DFT results

At the r²SCAN level, H$_{5}$MnPa (Immm) shows a sizes of spin moments (with spin-orbit coupling, Pa) of 0.40 μB, a sizes of spin moments (with spin-orbit coupling, Mn) of 0.39 μB and a net spin moment (with spin-orbit coupling) of 0.15 μB per formula unit.

At the DD-RSH-CAM level, Hg-site La ($\mathrm{La_{Hg}}$) in Hg$_{2}$Te$_{3}$Zn (Cc) (site 4a at 0 0.08 0) shows a transition level above valence band (+1/0) of 0.89 eV and a transition level below conduction band (+1/0) of 0.00 eV.